DFT results

According to HSE, Cr2 Hf2 N6 Nb1 Ti1 [#5] (remark: doubtful: the cell and its end members may not have kept one structure) has an E_mix (ref. CrTiHfN3 and CrNbHfN3, both Imm2) of -28.22 meV/atom.